Calculated properties

| Compound | Symmetry | Case | Functional | Remark | Result |
|---|---|---|---|---|---|
| ZrCu3Ga | P21/m | - | r2SCAN | - | principal component of the electric field gradient at the zirconium site -2.85 ×10²¹ V/m²; (Vxx − Vyy)/Vzz at the Zr site 0.40; absolute value of the nuclear quadrupole coupling constant of zirconium 12.1 MHz; highest Zr NQR frequency 3.53 MHz; principal component of the electric field gradient at the gallium site -4.38 ×10²¹ V/m²; (Vxx − Vyy)/Vzz at the Ga site 0.84 |
| SrNi2P2 | I4/mmm | - | r2SCAN | - | heat of formation -0.87 eV per atom |
| Y6SnS4 | Cmcm | - | r2SCAN | - | ħω_p (intraband, unscreened) 2.22 eV; minimum Drude plasma frequency over polarization directions 1.69 eV; lowest-energy plasmon 15.73 eV; plasmonic quality factor −ε1/ε2 at 633 nm 0.58; solar-weighted absorptance of an optically thick sample 45 %; visible light transmittance of a 10 nm film 48 % |
| HfZrRh2Sb2 | R3m | - | r2SCAN | - | bulk modulus B 151 GPa |
| ScMn6Sn2Ge4 | P6/mmm | - | r2SCAN | metallic, and in good metals electrons carry most of the heat | Pugh's ductility index (B/G) 1.38; longitudinal wave speed cL 5.29 km s⁻¹; transverse sound velocity 3.21 km s⁻¹; average elastic wave velocity vm 3.55 km s⁻¹; Debye temperature θD 425 K; minimum lattice thermal conductivity κ_min 1.1 W m-1 K-1 |
| Ba2Mo2N5 | C2/m | - | r2SCAN | - | visible light transmittance of a 10 nm film 59 %; width of the photon-energy range with hyperbolic dispersion 0.59 eV; interband ε2 averaged over 800–2500 nm 1.4 |
| Na2Bi2O2SSe | P4mm | -0.75% uniaxial strain along [001] | r2SCAN | without LO-TO splitting | maximum zone-center phonon frequency (no LO-TO splitting) 449 cm⁻¹ |
| La2O2Te(001) surface | I4/mmm | top layer a half-occupied layer of Te, then La, from the bulk band edges | r2SCAN | - | surface ionization potential 6.13 eV |
| AuCuCoSn | P3m1 | - | HSEsol | - | min. optical phonon freq. at Γ (imag. as negative) 101.0 cm⁻¹ |
| Sr2NiGe | R3m | (11-20) surface, 10.5 Å film | r2SCAN | - | surface energy 0.71 J m⁻² |
| Sr2MnAs2 | Cmc2_1 | - | r²SCAN+rVV10 | without LO-TO splitting | maximum zone-center phonon frequency (no LO-TO splitting) 219 cm⁻¹ |
| TiMo2C2(011) surface | Cmcm | - | r2SCAN | - | vacuum work function 3.83 eV |
| Mg7Be2(CN2)9 | P-3 | no spin | r²SCAN+rVV10 | - | heat of formation -0.69 eV per atom |
| BaZnP2O7 | P-1 | F on O's site, site 2i at 0.3 0.65 0.43, in the growth that favours it most | r²SCAN with HSE06 band edges | - | defect formation energy with EF halfway between the VBM and CBM 0.58 eV |
| Al2O3-HfO2-SiO2-Sc2O3 glass (33.1 mol% SiO2, 20.4 mol% Al2O3 and 7 mol% Sc2O3, balance HfO2) | - | - | r²SCAN+rVV10 | a learned potential made the glass | specific heat capacity in the harmonic approximation at 100 K 0.163 J g⁻¹ K⁻¹; specific heat capacity in the harmonic approximation at 150 K 0.258 J g⁻¹ K⁻¹; specific heat capacity in the harmonic approximation at 200 K 0.337 J g⁻¹ K⁻¹; specific heat capacity in the harmonic approximation at 250 K 0.400 J g⁻¹ K⁻¹; specific heat capacity in the harmonic approximation at 300 K 0.449 J g⁻¹ K⁻¹; specific heat capacity in the harmonic approximation at 400 K 0.517 J g⁻¹ K⁻¹ |
| GaAlB2N4 | R3m | - | PET-MAD-S 1.6 (machine-learned potential) | - | heat of formation -0.88 eV per atom |